DFT results

Task: estimate the HSE result for ScHfO (P4/nmm).
Answer: formation energy per atom -1.94 eV/atom